Computed values

1. hexagonal LiNbO$_2$ [P6$_3$/mmc]: r2SCAN magnetic moment 0.00 μB per formula unit
2. rhombohedral TmScS$_3$ [R$\bar{3}$]: r2SCAN (remark: 4f moments left out) magnetic moment 0.00 μB per formula unit
3. tetragonal RuFe$_2$Ni [P4/mmm]: PBEsol (remark: another spin order may be lower) magnetic moment 6.65 μB per formula unit
4. tetragonal FePd$_3$ [I4/mmm]: r2SCAN+SOC magnetic moment 4.17 μB per formula unit
5. tetragonal UOS [P4/nmm]: r2SCAN+SOC (remark: other calculations of this phase find no net moment) magnetic moment 1.87 μB per formula unit
6. tetragonal Mg$_2$Ta$_2$Ir$_3$Pt [P4$_2$/mcm]: PBE magnetic moment 0.00 μB per formula unit
7. rhombohedral Fe$_2$Co$_2$Ga [R$\bar{3}$m]: PBEsol magnetic moment 7.47 μB per formula unit
8. triclinic KFe$_3$O$_6$·2H$_2$O [P1]: r2SCAN+U (remark: the magnetic order is undecided) magnetic moment 7.00 μB per formula unit
9. tetragonal BaMgSbF [P4/nmm]: r2SCAN+rVV10 magnetic moment 0.00 μB per formula unit
10. CsNdCuTe3 [Cmc21]: optB86b-vdW (remark: 4f moments left out) magnetic moment 0.00 μB per formula unit
11. monoclinic CuPO$_4$ [P2$_1$/c]: r2SCAN magnetic moment 0.00 μB per formula unit
12. Zr3C [P63/mmc]: PBEsol magnetic moment 0.00 μB per formula unit
13. orthorhombic HfTaN$_3$ [Pnma]: r2SCAN magnetic moment 0.00 μB per formula unit
14. tetragonal Co$_2$PtNi [P4/mmm]: PBEsol magnetic moment 4.65 μB per formula unit
15. tetragonal SnGe$_2$Si [I$\bar{4}$2d]: HSE06 magnetic moment 0.00 μB per formula unit
16. monoclinic Ba$_2$Co$_2$O$_5$ [Cc]: r2SCAN+U magnetic moment 0.00 μB per formula unit